Computed values

| Formula | Symmetry | Case | Method | Remark | Result |
|---|---|---|---|---|---|
| Ca2Co2CuO5 | Amm2, orthorhombic | - | v2-sregTM | doubtful | density of states within about 0.2 eV of the Fermi level 0.435 states/eV per atom; spin polarisation near the Fermi level -47.50 % |
| BaCdPF | P4/nmm, tetragonal | - | DFT-HSE06 | - | calculated least direct gap 1.87 eV; calculated band gap with spin-orbit coupling 1.85 eV |
| Gd25Mo3O48 | R-3, rhombohedral | - | DFT-HSE06 | - | calculated band gap 0.00 eV |
| D022 niobium trialuminide | - | Hf substitutional on Al (Hf_Al) (site 1 of 2), sublattice concentration 1/27 | MS-B86bl | - | density of states within about 0.4 eV of the Fermi level 0.195 states/eV per atom |
| ε-Cu3Sn | Pmmn, orthorhombic | +4.5% shear deformation between [010] and [100] | DFT-HSE06 | - | lowest optical phonon at the zone centre (negative if imaginary) 87.87 cm⁻¹ |
| C10H16Cl4Se | C2/c, monoclinic | - | r2SCAN+rVV10 | - | gap slope with pressure -50.1 meV/GPa; calculated gap slope with log volume 0.64 eV; calculated least direct gap slope with log volume 0.39 eV; hydrostatic bulk modulus 12.8 GPa |
| P-6m2 MoP(10-11) on Fm-3m Cu(111), fit 2 | - | - | r2SCAN+rVV10 | - | work of separation 3.21 J/m²; shortest distance across 2.36 Å; contact potential -0.760 eV |
| Ag4In3 | I4/mmm | - | DFT-r2SCAN | - | volume 20.0 Å³/atom |
| RaB2O4 | Pnnm, orthorhombic | - | r2SCAN+rVV10 | - | calculated band gap 5.27 eV |
| CoPt3Se8 | R-3m, rhombohedral | two-dimensional structure, 1 ML | rVV10 | - | cleavage energy 0.55 J/m2 |
| TiMo5 | C2/m, monoclinic | - | DFT-r2SCAN | - | reflectance (450 nm) 60 %; reflectance (550 nm) 59 %; reflectance (633 nm) 60 %; reflectance (650 nm) 60 % |
| Na2SrCl4 | Cmcm, orthorhombic | - | r2SCAN+rVV10 | - | volume 24.2 Å³/atom |